Computed values

* (HNO3)(XeF2) (Pnma): r2SCAN+rVV10 vibrational free energy (50 K) 108 meV/atom, vibrational free energy (100 K) 105 meV/atom, vibrational free energy (200 K) 90 meV/atom, vibrational free energy (298 K) 68 meV/atom, vibrational free energy (600 K) -30 meV/atom, vibrational free energy (1000 K) -209 meV/atom
* film of hexagonal NbN(10-10) on KSmS2(10-14): r2SCAN+rVV10 shortest distance across 2.34 Å, interface dipole 1.51 eV
* Al2PBi (No. 122), Ge substitutional on P (Ge_P), 1 in every 8 substituted: r2SCAN+rVV10 substitution energy 1.84 eV
* delta-GeS2 (I41/acd), Cl on S's site, site 16d at 0 0.25 0.01, in the growth that favours it most: r2SCAN+rVV10 with HSE06 band edges formation energy with Fermi level in mid gap 1.01 eV
* PbCdBr2I2 (C2/m): G0W0+BSE binding energy of the lowest direct exciton 0.700 eV, refractive index at 589 nm with excitons 2.275
* SrLu2O4 (Fd-3m): r2SCAN meta-GGA energy of formation -3.59 eV/atom
* Cu3Ag (C2/m): r2SCAN meta-GGA elastic constant (C11) 187 GPa, elastic constant (C12) 122 GPa, elastic constant (C13) 106 GPa, elastic constant (C22) 175 GPa, elastic constant (C23) 132 GPa, elastic constant (C33) 175 GPa
* LaRh2GeSb (No. 129): r2SCAN meta-GGA states at Fermi level with spin-orbit coupling 0.55 per eV per atom
* Hf2FeRh (P4/mmm): r2SCAN+SOC orbital moments (spins along c, Fe) 0.031 μB, orbital moments (spins along c, Rh) -0.002 μB, orbital moments (spins along a, Rh) 0.012 μB
* AgAu3Zn (No. 2): r2SCAN meta-GGA interband ε2 (0.5 eV) 105, interband ε2 (0.75 eV) 55, interband ε2 (1 eV) 29, interband ε2 (1.25 eV) 15, interband ε2 (1.5 eV) 8.6, interband ε2 (2 eV) 4.5
* hafnium monosilicide, (001)-oriented slab, ca. 8 Å thick: r2SCAN meta-GGA work function 4.08 eV
* Ti5Ga2Si2 (No. 64): r2SCAN meta-GGA (remark: elastically unstable) density 5.04 g/cm³
* Ca3BN3 (No. 123), (100) facet, top layer a half layer of Ca2N, then CaBN2: r2SCAN meta-GGA (remark: The ionisation energy lies outside the usual range, so it may be wrong) empty surface states below conduction bottom 0.51 eV, tensile surface stress averaged over directions 0.3 N/m
* LiMg7Hg7MoSe8S8 (Pm): r2SCAN+rVV10 energy of formation -0.83 eV/atom
* ThAg2P2 (No. 164), absolute temperature 600 K: r2SCAN meta-GGA lattice thermal conductivity (a) 1.3 W/(m K), lattice thermal conductivity (b) 1.3 W/(m K), lattice thermal conductivity (c) 0.99 W/(m K)
* SnSi6C2Ge5 (R3m), at 6 GPa: r2SCAN meta-GGA change in volume -5.501 %